Computed values

K3AlP2 (space group P-1), sulfur at the phosphorus position, 2i Wyckoff site with reduced coordinates (0.41, 0.41, 0.96) by r2SCAN+rVV10 with HSE06 band edges (remark: further charges may be stable) → emission FWHM at 300 K for hole capture in charge state 0 0.45 eV
orthorhombic magnesium silicon nitride (space group Pna21), carbon at the nitrogen position, at (0.11, 0.16, 0.42), Wyckoff 4a by r2SCAN with HSE06 band edges → free-to-bound emission linewidth at 300 K (electron capture in charge state 0) 0.60 eV
CaGaO(BO3) (space group Ccc2), magnesium at the gallium position by r2SCAN with HSE06 band edges (remark: further charges may be stable) → free-to-bound emission linewidth at 300 K (electron capture in charge state 0) 0.72 eV
15R-zinc sulfide (space group R3m), iron at the zinc position, at (0, 0, 0.27), Wyckoff 3a by r2SCAN with HSE06 band edges → free-to-bound emission linewidth at 300 K (electron capture in charge state +1) 0.30 eV
α-boron suboxide, carbon at the oxygen position by r2SCAN with HSE06 band edges (remark: further charges may be stable) → emission FWHM at 300 K for hole capture in charge state -1 0.29 eV
B2AsP (space group P-4m2), O on P's site by r2SCAN with HSE06 band edges → free-to-bound emission linewidth at 300 K (electron capture in charge state +1) 0.25 eV
ordered Ca3BiAs0.5P0.5 (space group P21/c), bismuth vacancy by r2SCAN+rVV10 with HSE06 band edges → emission FWHM at 300 K for hole capture in charge state +1 0.31 eV
kyawthuite (bismuth antimonate) (space group C2/c), bismuth self-interstitial by r2SCAN with HSE06 band edges (remark: further charges may be stable) → emission FWHM at 300 K for hole capture in charge state +2 0.51 eV
Ba2TiOF6 (space group Cc), hydrogen interstitial defect by r2SCAN with HSE06 band edges (remark: further charges may be stable) → emission FWHM at 300 K for hole capture in charge state 0 0.79 eV
orthorhombic-I ZrO2 (space group Pbca), interstitial Zr by r2SCAN with HSE06 band edges (remark: further charges may be stable) → emission FWHM at 300 K for hole capture in charge state +3 0.60 eV
α-PbO2-type magnesium fluoride, chlorine at the fluorine position by r2SCAN with HSE06 band edges → free-to-bound emission linewidth at 300 K (electron capture in charge state +1) 0.86 eV
PrErH2Cl4 (space group P-6m2), hydrogen vacancy, 1f position, fractional coordinates 2/3, 1/3, 0.5 by r2SCAN+rVV10 with HSE06 band edges (remark: further charges may be stable) → emission FWHM at 300 K for hole capture in charge state 0 0.52 eV
PtGeSe (space group Pca21), Se vacancy by r2SCAN with HSE06 band edges → emission FWHM at 300 K for hole capture in charge state 0 0.20 eV
ZrGe2O6 (space group C2/c), aluminum at the zirconium position by r2SCAN with HSE06 band edges → free-to-bound emission linewidth at 300 K (electron capture in charge state 0) 0.77 eV
ZnInAlO4 (space group Cmcm), magnesium at the indium position by r2SCAN with HSE06 band edges (remark: further charges may be stable) → free-to-bound emission linewidth at 300 K (electron capture in charge state 0) 0.68 eV
LaInS3 (space group Pnma), indium-on-sulfur antisite, 4c (0.35, 0.25, 0.51) by r2SCAN with HSE06 band edges (remark: further charges may be stable) → emission FWHM at 300 K for hole capture in charge state +2 0.36 eV